formula; space group; theory; result
BaMg2N2; P-3m1; DFT-r2SCAN; "hole mass (in the ab plane) 1.4 m_e; hole mass (along c) 0.63 m_e"
rhombohedral ULi₂NaCl₆; R3; r²SCAN+U; "calculated least direct gap 2.63 eV; calculated band gap with spin-orbit coupling 2.44 eV"
tetragonal AlGaZnTe₄; I4̄; r²SCAN+rVV10; "shear modulus 23.0 GPa; Young's modulus 57.3 GPa; Poisson ratio 0.25; density 5.28 g/cm³; hydrostatic bulk modulus 37.5 GPa; universal anisotropy index 0.75"
CaGaSn2; P4/mmm; DFT-r2SCAN; "absorption of a small sphere in water (400 to 700 nm) 8.4 μm²/μm³; absorption of a small sphere in water (700 to 1350 nm) 2.6 μm²/μm³"
rhombohedral PuTm₃Cs₃S₈; R3̄m; r²SCAN+rVV10 shifted to the HSE06 gap; "refractive index at long wavelengths 2.16; electronic permittivity 4.66; refractive index at 589 nm 2.39; birefringence at long wavelengths 0.161; birefringence at 589 nm 0.371; onset of direct absorption at 1 per μm 2.13 eV"
orthorhombic Tl₃BBr₆; Cmc2₁; r²SCAN+rVV10; "mean Bader charge (Tl) 0.68 e; mean Bader charge (B) 1.51 e; mean Bader charge (Br) -0.59 e"
CsAcNb2O7; P4/mmm; r²SCAN + spin-orbit coupling; r2SCAN gap with the coupling 2.02 eV
Ca5In2Bi6; Pbam; r²SCAN+rVV10; resistivity times mean free path along worst axis 185 ×10⁻¹⁶ Ω m²
monoclinic PuK₂Br₆; C2/m; r²SCAN+rVV10; "hole mass (at 20° from the normal to the ab plane) 1.7 m_e; hole mass (along b) 6.2 m_e; hole mass (at 20° from a) 27 m_e"
SrCaMgSbP; Cmc21; r²SCAN+rVV10; "electron density of states mass 0.57 m_e; effective density of conduction states at 300 K 1.1e+19 per cm³; distance to the next conduction band 0.59 eV; hole mass 0.65 m_e; hole density of states mass 1.2 m_e; effective density of valence states at 300 K 3.4e+19 per cm³"
monoclinic CoCsF₆; C2/m; r²SCAN+U; "electrons per atom (filled shells, Cs 5p) 6.0; band centre from the valence band top (filled shells, Cs 5p) -3.51 eV; electrons per atom (filled shells, Co 3d) 6.5; band centre from the valence band top (filled shells, Co 3d) -4.71 eV; electrons per atom (filled shells, F 2p) 5.5; band centre from the valence band top (filled shells, F 2p) -1.69 eV"
Cr₃C(010) deposited on Ru(0001); -; r²SCAN+rVV10; "work of separation 6.16 J/m²; shortest distance across 2.35 Å; contact potential -1.04 eV"